DFT results

crystal, space group, theory, formation energy [eV/atom]
K2TeBr4I2, C2/m, GGA-PBEsol, -1.10
Ba4SSe3, P4/mmm, GGA-PBEsol, -2.08
MgMnCo2, R-3m, PET-OMat-S (machine-learned potential), 0.10
Y3TiNi8, R3m, r²SCAN, -0.32